First-principles data

When Ir4ScY3 (space group P4/mmm) is calculated with r2SCAN, the volume of the unit cell (Z = 1) is 152.3 Å³.

We ran r2SCAN on GaInNb6 (space group Pm-3) and found that its volume of the unit cell is 143.3 Å³ and its number of formula units Z is 1.

We ran SevenNet-l3i5 (machine-learned potential) on Sn4ZnPt3La2 (space group P-4m2) and found that its volume of the unit cell (10 atoms) is 233.0 Å³.

We ran r2SCAN+rVV10 on Ni2CoIrSc4 (space group R-3m) and found that its volume of the unit cell (hexagonal axes) is 373.1 Å³ and its number of formula units Z is 3.

When Be3Ni (space group Fm-3m) is calculated with r2SCAN, the volume of the unit cell (16 atoms) is 133.6 Å³.

When InCu15LiB15S32 (space group P1) is calculated with B3LYP, the volume of the unit cell is 976.0 Å³, the number of formula units Z is 1 and the volume per atom is 15.25 Å³.

We ran PBEsol on rock-salt zirconium monocarbide (space group Fm-3m) and found that its volume of the unit cell (Z = 4) is 101.8 Å³.

When wüstite (ferrous oxide) is calculated with PET-OMat-S (machine-learned potential), the volume of the unit cell is 84.76 Å³ and the number of atoms in the cell is 8.

We ran PBE on indium(III) antimonide-I and found that its volume of the unit cell (8 atoms) is 288.7 Å³.

We ran LDA on MoNb2Hf2C5 (space group R-3m) and found that its volume of the unit cell (hexagonal axes, Z = 3) is 333.7 Å³.

When Al2CdW (space group I4/mmm) is calculated with vdW-DF3-opt2, the volume of the unit cell (Z = 2) is 130.4 Å³.

When PtHo2 (space group Pnma) is calculated with r2SCAN, the volume of the unit cell is 291.2 Å³ and the number of atoms in the cell is 12.